| formula | space group | case | method | remark | electron effective mass m* [m₀] |
|---|---|---|---|---|---|
| ordered Zr₀.₇₅Ti₀.₂₅O₂ | P-43m, No. 215 | at 7.5 gigapascals | HSE06 hybrid DFT | doubtful | 2.44 |
| AgTaO3 | Pm-3m | - | mTASK | - | 0.44 |